Simulation summary

Q: What does r2SCAN+U give for triclinic WMoO₂(OH)₂ in P1̄, No. 2?
A: The heat of formation is -1.51 eV atom⁻¹.

Task: estimate the r2SCAN+rVV10 result for rhombohedral Mn₄SnTe₈ in R3̄m, No. 166.
Answer: bulk resistivity times mean free path along the axis where the product is largest 47.9 ×10⁻¹⁶ Ω m² and transport spin polarisation 92 %

Task: estimate the r2SCAN + SOC result for p-type conduction in monoclinic CdSnSbP in Cc, No. 9 (remark: The undoped crystal's own electrons and holes change the coefficient by 10 μV/K or more up to 10¹⁸ per cm³ at 600 K and up to 10¹⁹ at 900 K, and the second set's often at heavier doping and lower temperature too. Those values, of which some even have their sign reversed, hang on the gap, and on giving electrons and holes the same relaxation time. r2SCAN usually makes a gap too narrow. HSE06 gives these bands a gap of 0.56 eV).
Answer: thermopower S with 1e+18 carriers/cm³ at room temperature 341 uV/K, thermopower S with 1e+19 carriers/cm³ at room temperature 184 uV/K, thermopower S with 1e+20 carriers/cm³ at room temperature 95 uV/K and thermopower S with 1e+21 carriers/cm³ at room temperature 37 uV/K

Task: estimate the r2SCAN result for the neutral N vacancy (V_N) in antiperovskite Co₄N (N-rich growth conditions).
Answer: formation energy before relaxation 0.64 eV and ΔM_tot 0.7 μB

Task: estimate the PBEsol result for rhombohedral ordered Ga₀.₅Al₀.₅As in R3m, No. 160 (remark: without LO-TO splitting).
Answer: highest optical phonon frequency at Γ 370 cm-1

Task: estimate the r2SCAN+rVV10 shifted to the HSE06 gap result for triclinic Sb₄O₂S₃ in P1̄, No. 2.
Answer: static refractive index n(0) 2.93, electronic dielectric constant 8.60, index of refraction n for 589 nm light 3.48, long-wavelength birefringence 0.244, birefringence value (Δn) at λ = 589 nm 0.906 and photon energy at which the direct absorption coefficient reaches 1 μm⁻¹ 1.37 eV

Task: estimate the r2SCAN result for monoclinic CoIr₃ in C2/m, No. 12.
Answer: magnetic moment per atom 0.00 μ_B/atom

Task: estimate the r2SCAN result for orthorhombic Ca₂RuO₄(001) surface in Pbca, No. 61 (outermost layer O, subsurface Ca).
Answer: perpendicular relaxation of the outermost oxygen atoms away from the slab's central plane -0.02 Å

Q: What does r2SCAN give for the neutral Ga vacancy (V_Ga) (site 2 of 2) in monoclinic InGa₃Al₄As₈ in C2, No. 5 (supercell of 32 atoms)?
A: The average outward relaxation of the first-neighbor shell around the defect is -0.083 Å and the largest atomic shift in the host crystal is 0.286 Å.

Task: estimate the r2SCAN result for the O vacancy (V_O) in a-Hf₃₃.₃₃O₆₆.₆₇ (arithmetic mean over sites, Fermi level at E_V, with respect to molecular O₂) (remark: the same calculation in HSE06 failed its lab check; a learned potential made the glass).
Answer: formation energy of the +2 charge state -0.97 eV, formation energy of the +1 charge state 2.67 eV, formation energy of the 0 charge state 6.10 eV, formation energy of the -1 charge state 10.21 eV and formation energy of the -2 charge state 14.26 eV

Q: What does r2SCAN+rVV10 give for triclinic C₁₃H₁₅NO₂ in P1̄, No. 2?
A: The Pugh ratio (K/G) is 2.29, the speed of sound (longitudinal) is 3.96 km/s, the shear-wave speed c_s is 2.08 km/s, the average speed of sound is 2.33 km/s, the characteristic Debye temperature Θ is 339 K and the theoretical minimum κ_L is 1.1 W/m·K.

Task: estimate the r2SCAN result for orthorhombic Ti₂VB₂ in Immm, No. 71.
Answer: imaginary part of the interband dielectric function at 3 eV 17 and imaginary part of the interband dielectric function at 5 eV 12

Task: estimate the r2SCAN result for orthorhombic LaRh₂Pt₃ in Cmmm, No. 65.
Answer: stiffness coefficient c11 280 GPa, stiffness coefficient c12 145 GPa, stiffness coefficient c13 126 GPa, stiffness coefficient c22 283 GPa, stiffness coefficient c23 124 GPa and stiffness coefficient c33 382 GPa

Task: estimate the rSCAN result for trigonal Ta₄WC₂N₃ in P3m1, No. 156.
Answer: density of states within about 0.2 eV of the Fermi energy 0.257 states/eV per atom

Task: estimate the r2SCAN+rVV10 result for triclinic C₃H₈N₁₀O₄ in P1̄, No. 2.
Answer: linear pressure coefficient of E_g -268 meV/GPa, calculated volume deformation potential of the band gap a_V 3.61 eV, calculated volume deformation potential of the minimum direct band gap 3.30 eV and bulk modulus under hydrostatic loading 13.5 GPa

Q: What does PBEsol give for tetragonal PbGe₄S₃Te₂ in I4mm, No. 107?
A: The frequency of the lowest Γ-point optical mode (negative values denote imaginary frequencies) is -112.9 cm-1.

Q: What does r2SCAN+rVV10 with HSE06 band edges give for the Se vacancy (V_Se) in monoclinic TlSbP₂Se₆ in P2₁, No. 4 (position 2a, x/a = 0.09, y/b = 0.7, z/c = 0.23) (remark: further charges may be stable)?
A: The PL band width W(300 K) for electron capture by the +1 state is 0.39 eV.

Q: What does r2SCAN give for monoclinic Ba₂Sr₈Mg in C2/m, No. 12?
A: The incompressibility is 12 GPa.

Q: What does r2SCAN with HSE06 band edges give for Y on Th's site in ThNF in R-3m?
A: The (-1/0) charge transition level above the VBM is 0.04 eV.

Q: What does r2SCAN give for orthorhombic Sr(OH)₂ in Pnma, No. 62?
A: The static relative permittivity is 9.1.

Task: estimate the r2SCAN result for CuAl2Cr3S8 in R3m.
Answer: energy separation to the next valence band of the same spin 0.00 eV

Task: estimate the r2SCAN result for trigonal FeCo₂ in P3̄m1, No. 164.
Answer: shear modulus G 99.9 GPa, Young's modulus (Y) 257 GPa, Poisson's ratio 0.29, mass density 8.55 g/cc, bulk modulus under hydrostatic loading 200 GPa and universal anisotropy factor A_U 0.87

Q: What does r2SCAN give for cubic MnN(110) surface in F4̄3m, No. 216 (outermost layer MnN, subsurface MnN)?
A: The surface energy per unit area is 1.41 J/m2.

Task: estimate the PBEsol result for BaSrLa2Au4Sn4 in C2/m.
Answer: density of states within about 0.4 eV of the Fermi energy 0.479 states/eV per atom and maximum zone-centre phonon frequency ω_max of the modelled cell 170.1 cm-1

Q: What does r2SCAN give for monoclinic Ni₇Pd₅ in C2/m, No. 12?
A: The atomic volume is 12.7 Å³/atom.

Q: What does r2SCAN give for monoclinic Sc₈RuIr₂ in C2/m, No. 12?
A: The imaginary part of the interband dielectric function at 3 eV is 14 and the imaginary part of the interband dielectric function at 5 eV is 8.7.

Task: estimate the r2SCAN result for tetragonal Tm₂Au₂In(110) surface in P4/mbm, No. 127 (outermost layer a half-occupied layer of In, subsurface Tm).
Answer: perpendicular relaxation of the outermost indium atoms away from the slab's central plane -0.14 Å

Q: What does r2SCAN give for monoclinic LiEuMo₂O₈ in P2/c, No. 13?
A: The energy above the convex hull is 20 meV per atom, the E_coh per atom is 5.59 eV atom⁻¹ and the mass density is 5.32 g/cc.

Q: What does r2SCAN+rVV10 give for monoclinic Tl₃ZrBr₆ in P2₁/c, No. 14?
A: The local magnetic moment on Zr is 0.59 μB.

Task: estimate the r2SCAN result for Fe3Ga4 in C2/m (at 600 K) (remark: metallic, and in good metals electrons carry most of the heat; the lattice part leaves out scattering by electrons, so may be too high).
Answer: κ_L 1.3 W/m·K, lattice thermal conductivity κ_pure of isotopically pure material 1.3 W/m·K, lattice thermal conductivity at a grain size of 100 nm 1.2 W/m·K, thermal diffusivity due to phonons 0.45 mm²/s, constant-volume volumetric heat capacity ρc_v 2.97 MJ/(m³ K) and mode-heat-capacity-weighted average anharmonic linewidth as a percentage of frequency 4.7

Q: What does r2SCAN give for monoclinic Cu₂InSe₃ in Cc, No. 9?
A: The normalized first moment of the occupied Se 4p projected density of states about E_F is -3.29 eV.

Q: What does r2SCAN give for YSc4Si4 in P212121?
A: The Y-4d N(E_F) per eV per Y atom is 0.93, the Sc-3d N(E_F) per eV per Sc atom is 1.11 and the Si-3p N(E_F) per eV per Si atom is 0.18.